Compound  Space group  Functional  Result
GeMg2SiSr2  #187  r2SCAN shifted to the HSE06 gap  calculated onset above band gap 0.45 eV; onset of direct absorption at 10 per μm 1.45 eV; direct absorption at 589 nm 74 per μm; efficiency of an ideal solar cell 0.5 μm thick by direct absorption 3.6 %
IrLa2NiO6  #14  r2SCAN+U shifted to the HSE06 gap  calculated onset above band gap 0.05 eV; onset of direct absorption at 10 per μm 1.59 eV; direct absorption at 589 nm 1.4 per μm; efficiency of an ideal solar cell 0.5 μm thick by direct absorption 23.2 %
Cs3La3S8U  #166  r2SCAN+rVV10 shifted to the HSE06 gap  calculated onset above band gap 0.04 eV; onset of direct absorption at 10 per μm 4.73 eV; direct absorption at 589 nm 0.00 per μm; efficiency of an ideal solar cell 0.5 μm thick by direct absorption 7.9 %
RaCoCm2S5  #140  r2SCAN shifted to the HSE06 gap  calculated onset above band gap 0.33 eV; onset of direct absorption at 10 per μm 2.51 eV; direct absorption at 589 nm 0.022 per μm; efficiency of an ideal solar cell 0.5 μm thick by direct absorption 14.5 %
CdI2-type cobalt(IV) oxide  -  r2SCAN+U+rVV10 shifted to the HSE06 gap  calculated onset above band gap 0.59 eV; onset of direct absorption at 10 per μm 2.82 eV; direct absorption at 589 nm 0.00 per μm; efficiency of an ideal solar cell 0.5 μm thick by direct absorption 6.4 %
Ag2Ba2Se3  #12  r2SCAN+rVV10 shifted to the HSE06 gap  calculated onset above band gap 0.14 eV; onset of direct absorption at 10 per μm 3.06 eV; direct absorption at 589 nm 0.59 per μm; efficiency of an ideal solar cell 0.5 μm thick by direct absorption 18.3 %
Np2RbS8Sb  #8  r2SCAN+rVV10 shifted to the HSE06 gap  calculated onset above band gap 0.33 eV; onset of direct absorption at 10 per μm 2.63 eV; direct absorption at 589 nm 0.14 per μm; efficiency of an ideal solar cell 0.5 μm thick by direct absorption 15.1 %
Cl6HgPu  #12  r2SCAN+rVV10 shifted to the HSE06 gap  calculated onset above band gap 0.06 eV; onset of direct absorption at 10 per μm 3.16 eV; direct absorption at 589 nm 0.00 per μm; efficiency of an ideal solar cell 0.5 μm thick by direct absorption 16.1 %
Br8K2PbU  #10  r2SCAN+U shifted to the HSE06 gap  calculated onset above band gap 0.70 eV; onset of direct absorption at 10 per μm 4.89 eV; direct absorption at 589 nm 0.00 per μm
AuRhSe2  #166  r2SCAN shifted to the HSE06 gap  calculated onset above band gap 1.14 eV; onset of direct absorption at 10 per μm 2.06 eV; direct absorption at 589 nm 12 per μm; efficiency of an ideal solar cell 0.5 μm thick by direct absorption 7.2 %
Cs2K2CdSb2  R-3m  r2SCAN+rVV10 shifted to the HSE06 gap  calculated onset above band gap 0.69 eV; onset of direct absorption at 10 per μm 2.26 eV; direct absorption at 589 nm 3.0 per μm; efficiency of an ideal solar cell 0.5 μm thick by direct absorption 15.3 %